Computed values

tetragonal As2 Ir2 Sr1 in I4/mmm was studied in DFT (PBEsol), where its cell volume V equals 196.1 Å³, its number of atoms in the cell equals 10 and its volume per atom equals 19.61 Å³.
Within HSE06+D3, rhombohedral Cl1 O3 Rb1 in R3m is found to have a unit cell volume (hexagonal axes, Z = 3) of 255.3 Å³ and a volume per atom of 17.02 Å³.
Within r²SCAN+rVV10, cubic Cr1 F6 Na1 Rb2 in Fm-3m is found to have a unit cell volume (Z = 4) of 578.4 Å³.
orthorhombic Al2 As1 In2 Sb3 in Pmm2 was studied in TM, where its volume of the unit cell (8 atoms) equals 238.7 Å³.
cubic Ru1 Ta1 V1 W1 in F-43m was studied in OFR2, where its cell volume V equals 239.0 Å³ and its number of formula units Z equals 4.
Within PET-OMat-S (machine-learned potential), tetragonal Mn5 Ti4 Y1 in P4/mmm is found to have a unit-cell volume (Z = 1) of 148.1 Å³.
Within DFT (r2SCAN), Sr2GeO4 in Fddd is found to have a volume of the unit cell of 897.7 Å³, a number of atoms in the cell of 56 and a volume per atom of 16.03 Å³.
trigonal Cd1 Mg1 S1 Te1 in P3m1 was studied in PET-MAD-S 1.6 (machine-learned potential), where its unit cell volume equals 116.1 Å³ and its number of formula units Z equals 1.
rhombohedral B2 Ba2 Hg1 O6 in R-3m was studied in DFT (PBE), where its conventional cell volume (hexagonal axes) equals 484.3 Å³ and its number of formula units Z equals 3.
tetragonal Hf1 Si1 Ti1 in P4/nmm was studied in DFT (PBEsol), where its unit cell volume (6 atoms) equals 100.4 Å³ and its volume per atom equals 16.73 Å³.
Within r²SCAN+rVV10, Na2Sn2Bi in Cmmm is found to have a cell volume V of 268.6 Å³, a number of atoms in the cell of 10 and a volume per atom of 26.86 Å³.
Within DFT (r2SCAN), rhombohedral Bi6 O12 Po1 in R-3 is found to have a cell volume (hexagonal axes) of 915.4 Å³ and a number of atoms in the cell of 57.
BeAlSiO4(OH) in P21/c was studied in PBEsol, at 300 K with vibrations, on the crystal relaxed again in that, where its volume of the unit cell equals 317.2 Å³ and its number of atoms in the cell equals 36.
monoclinic Al2 Cu1 Pt1 Ru2 in C2 was studied in DFT (r2SCAN), where its volume of the conventional unit cell equals 164.0 Å³, its number of formula units Z equals 2 and its volume per atom equals 13.67 Å³.
monoclinic Bi1 Nb1 O4 in C2 was studied in optB88-vdW, where its unit cell volume equals 188.4 Å³ and its number of formula units Z equals 2.
Within DFT (PBEsol), orthorhombic K1 Na5 O2 S6 V2 in Pna2$_1$ is found to have a unit cell volume of 1401 Å³, a number of formula units Z of 4 and a volume per atom of 21.89 Å³.
Within MACE-MPA-0 (machine-learned potential), hexagonal Cr1 Ir3 in P6$_3$/mmc is found to have a unit cell volume of 110.7 Å³, a number of formula units Z of 2 and a volume per atom of 13.84 Å³.
Within DFT (r2SCAN), tetragonal As1 Si1 W1 in P4/nmm is found to have a cell volume V of 92.52 Å³ and a number of formula units Z of 2.
tetragonal Ge1 Hg2 P4 Sn1 in I-4 was studied in MACE-MPA-0 (machine-learned potential), where its unit cell volume equals 390.7 Å³, its number of formula units Z equals 2 and its volume per atom equals 24.42 Å³.
Within DFT (r2SCAN), hexagonal Cu1 Ge1 Se7 Y3 in P6$_3$ is found to have a cell volume V (Z = 2) of 564.0 Å³ and a volume per atom of 23.50 Å³.
Within RPBE, trigonal Ni1 Sn2 in P-3m1 is found to have a cell volume V of 64.48 Å³ and a number of atoms in the cell of 3.
pyrite-type PbO2 in Pa-3 was studied in SevenNet-0 (machine-learned potential), where its unit cell volume equals 162.8 Å³, its number of formula units Z equals 4 and its volume per atom equals 13.56 Å³.
Within DFT (r2SCAN), rhombohedral Cr2 Ni1 Te3 in R-3c is found to have a unit cell volume (hexagonal axes) of 789.8 Å³ and a number of formula units Z of 6.
Within Stillinger-Weber (force field), monoclinic Hg3 Se1 Te2 in Pm is found to have a conventional cell volume (12 atoms) of 381.2 Å³ and a volume per atom of 31.77 Å³.